{"compound": "H2SeO3", "space_group": "P2_12_12_1, No. 19", "experiment": "density = 3.004 g/cm³ (given as specific gravity)", "method": "r2SCAN+D4", "crystal density [g/cm3]": 3.21, "energy above the convex hull of competing phases [meV atom⁻¹]": -8}
{"compound": "silicon(IV) sulfide", "space_group": "P3_221, No. 154", "method": "PBEsol", "remark": "doubtful", "average linear CTE at 300 K [10⁻⁶/K]": 11.78, "linear expansion coefficient α∥c at 300 K [10⁻⁶/K]": -2.995}
{"compound": "Ba2CePtO6", "space_group": "Fm-3m, No. 225", "method": "HSE06", "calculated smallest direct band-gap energy Eg,dir [eV]": 3.23}
{"compound": "CaIrAs", "space_group": "P2_13, No. 198", "method": "r2SCAN", "net transport spin polarization along the majority-spin direction [%]": 0.0}